Simulation summary

crystal & symmetry & case & method & remark & result \\
\hline
Pb3Cd2Se5 & R-3m, no. 166 & -1% uniaxial strain along [11-20] & HSE & - & calculated band gap 0.9 eV \\
Heusler LiAg2In & - & - & r²SCAN & - & density 7.90 g cm⁻³; decomposition energy (negative if stable) -16 meV per atom; crystal binding energy relative to isolated atoms 2.64 eV per atom; density of states at the Fermi energy 0.27 per eV per atom \\
CoRu3 & P-6m2, no. 187 & single platinum impurity atom & r²SCAN & it replaces Co & dissolution energy at saturation -0.17 eV; volume change 4.7 Å³ per solute atom; impurity magnetic moment 0.1 μB \\
Li2HfO3 & C2/m, no. 12 & - & HSE & - & calculated band gap 5.7 eV \\
CaBi3O6 & R-3, no. 148 & - & r²SCAN & - & bulk modulus 85 GPa \\
Nb3Pd2 & I4/mmm, no. 139 & - & r²SCAN & - & Nb 4d PDOS at EF (states/eV/Nb atom) 1.00; Pd 4d PDOS at EF (states/eV/Pd atom) 0.22 \\
I4/mmm ZrAl3(101) on Pnma MoO3(100) & - & - & r2SCAN+rVV10 & this method failed a lab check: work of separation & work of separation 2.64 J m⁻² \\
La10Al5Br4 & I4/mcm & - & r2SCAN+rVV10 & - & plasma frequency 1.32 eV; Fermi velocity vF (rms) 2.02 ×10⁵ m/s; ρλ 61.8 ×10⁻¹⁶ Ω m²; plasma frequency along the direction where it is lowest 0.95 eV; max. plasma freq. 1.48 eV; best-axis ρλ 50.8 ×10⁻¹⁶ Ω m² \\
C7H7CaNO6 & C2/c & - & r2SCAN+rVV10 shifted to the HSE06 gap & - & energy at which direct absorption first reaches 1 per micrometre 5.16 eV; calculated optical absorption onset relative to Eg 0.12 eV; energy at which direct absorption first reaches 10 per micrometre 5.34 eV; linear absorption coefficient (direct transitions, 589 nm) 0.00 per μm; ideal PCE at 0.5 μm absorber thickness (direct transitions only) 0.0 % \\
Zn2WO4 & C2/c & - & r2SCAN+U & - & hole effective mass at 29° from the c axis 0.36 m₀; mh* (29° from a*) 0.74 m₀; effective mass of holes in the b direction 1.1 m₀ \\
Sc12Ni6Te & Im-3 & - & r²SCAN & - & number of electrons per f.u. not assigned to any atom 0.81 \\
SrCu5Zn7 & Imm2, no. 44 & - & r²SCAN & - & bulk modulus 93 GPa \\
SnSe2 & R-3m & carriers: electrons & a thermal average over PBEsol's bands (fitted to HSE06's) & - & electron conductivity mass m*c from the HSE06 band structure 0.333 m₀ \\
MnCoSn & Pmmn, no. 59 & - & r²SCAN & - & Fermi-level density of states 0.37 per eV per atom \\
Y3Mg3Pd2Pt & P-62m & - & r²SCAN & - & C11 108 GPa; C12 64.1 GPa; C13 68.4 GPa; C33 104 GPa; C44 26.4 GPa \\
BaSrPt10 & Pmmm, no. 47 & - & r²SCAN & - & spectral reflectance R(λ) at 450 nm 62 %; spectral reflectance R(λ) at 550 nm 64 %; spectral reflectance R(λ) at 633 nm 62 %; spectral reflectance R(λ) at 650 nm 62 % \\